[GGA-PBEsol] BaMgIn3, (100) film, about 7 Å thick, with Al for the outermost In: WF = 3.32 eV
[r²SCAN] GdLa2O3 (10-11) surface in P-3m1: WF = 2.50 eV
[r²SCAN] LaMgPt in P-62m, (11-20) surface, ending in half a plane of Mg over 2 Mg: WF = 3.32 eV
[r²SCAN] Ga4Mn (100) surface in Pnnm: WF = 4.39 eV
[r²SCAN] NbMnP in Pnma, (100) surface, ending in Mn over P: WF = 3.79 eV
[r²SCAN] Al2Pt5Y (101) surface in I4/mmm, half a layer of Pt termination above Pt and Al: WF = 4.71 eV
[HSEsol] LaAgCu in C2/m, (100) surface, 8.1 Å film: WF = 2.64 eV
[r²SCAN] YVOSe2 in C2/m, (100) surface, ending in Se over Se and 2 V: WF = 5.25 eV
[HSE] Al3Ga2O8 (100) surface in C2/m, t_film = 13.5 Å: WF = 7.65 eV
[r²SCAN] OsRuW (001) surface in Cmcm: WF = 4.85 eV
[rMS-RPBEl] BiMgCa, (100) slab, ca. 9 Å thick, in the ordered crystal's own setting, outermost Ca sites occupied by La: WF = 3.04 eV
[r2SCAN+SOC] Ti3SnC in P4/mbm, (100) surface, 11.8 Å film: WF = 2.83 eV
[r2SCAN+rVV10] C45H27EuO6 (001) surface in P1, H (out of HC) termination above half a layer of H, C (out of HC), C, H and H: WF = 4.22 eV
[r²SCAN] CrB-type GaLa (010) surface, La termination above Ga: WF = 2.50 eV
[r²SCAN] γ-MoC in P-6m2, (11-20) surface: WF = 4.22 eV; vs lab value: MoC (phase not stated): work function 3.8 eV
[optB86b-vdW] RhTi2Si2 (100) surface in P4/mbm, t_film = 12.2 Å: WF = 4.29 eV